Calculated properties

Formula & Symmetry & Method & Remark & Elastic constant C12 [GPa] & Elastic constant C13 [GPa] & Elastic constant C33 [GPa] & Elastic constant C44 [GPa] & Maximum atom-resolved spin moment [Bohr magnetons] & Atomic orbital magnetic moment (most magnetic element) [Bohr magnetons] \\
\hline
MnPd2Ni & P4/mmm & DFT-PBEsol & not the ground state & 89.66 & 163.9 & 210.3 & 99.34 & 3.736 & 0.013 \\